First-principles data

crystal  symmetry  method  result
Ca3TaNb2N6  C2/m  DFT (r2SCAN)  field gradient Vzz (Ta) -4.62 ×10²¹ V/m²; field gradient's asymmetry (Ta) 0.06; quadrupole coupling size (Ta) 354 MHz; highest NQR line (Ta) 75.8 MHz; field gradient Vzz (Nb) -2.24 ×10²¹ V/m²; field gradient's asymmetry (Nb) 0.02
CaYCuTe3  P21/m  HSE06 + spin-orbit coupling  undoped conductivity over relaxation time (best conducting, 600 K) 0.0014 ×10¹⁸ per Ω m s; undoped conductivity over relaxation time (best conducting, 900 K) 0.047 ×10¹⁸ per Ω m s; undoped conductivity over relaxation time (second, 600 K) 0.00087 ×10¹⁸ per Ω m s; undoped conductivity over relaxation time (second, 900 K) 0.029 ×10¹⁸ per Ω m s; undoped conductivity over relaxation time (third, 600 K) 0.00019 ×10¹⁸ per Ω m s; undoped conductivity over relaxation time (third, 900 K) 0.0061 ×10¹⁸ per Ω m s
Li2PaMoO6  P-1  DFT (r2SCAN)  electron density of states mass 6.6 m_e; effective density of conduction states at 300 K 4.2e+20 per cm³; distance to the next conduction band of its spin 0.00 eV; distance to the conduction bottom of the other spin 0.34 eV; hole mass 3.1 m_e; hole density of states mass 3.3 m_e
CsOsHBr6  P-1  r2SCAN+rVV10  distance to the next valence band of its spin 0.31 eV